Bi3SSc4 [Cmmm] | BEEF-vdW | ΔE_f: -0.85 eV per atom
MgN4Ti3 [Pm-3m] | r²SCAN | ΔE_f: -1.76 eV per atom
BaSrPb2O6 [I-42m] | r²SCAN | ΔE_f: -1.91 eV per atom
S6SnZn4 [C222] | HSEsol | ΔE_f: -0.81 eV per atom
IrRh4Ti5 [P4/mmm] | r²SCAN | ΔE_f: -0.82 eV per atom
GeNb2Ni3 [P6_3/mmc] | r²SCAN | ΔE_f: -0.38 eV per atom
Bi2InO6Sr [R3] | r²SCAN | ΔE_f: -1.68 eV per atom
BiLaRh3 [Imma] | r²SCAN | ΔE_f: -0.43 eV per atom
CaCO3 [P-1] | MACE-MPA-0 (machine-learned potential) | ΔE_f: -2.44 eV per atom; vs experimental value: CaCO3 (marble (calcite), R-3c): formation enthalpy -1207 kJ/mol, or -2.502 eV/atom (298 K)
Al2Ca2Se5 [Ima2] | HSE | ΔE_f: -1.43 eV per atom
CeLa2Li3S6 [C2/m] | r²SCAN | ΔE_f: -2.07 eV per atom
AgMg2Y [Cmcm] | r²SCAN | ΔE_f: -0.22 eV per atom
NpO6V2 [C2/m] | r²SCAN+U | ΔE_f: -2.85 eV per atom
HgOSeY [C2] | LDA | ΔE_f: -2.13 eV per atom
Al3GaNb4Ru4V4 [P-43m] | optB88-vdW (remark: doubtful: it includes the strain energy of another functional's geometry) | ΔE_f: -0.33 eV per atom
Y2Ni4AuAs3 [P-4m2] | r²SCAN | ΔE_f: -0.75 eV per atom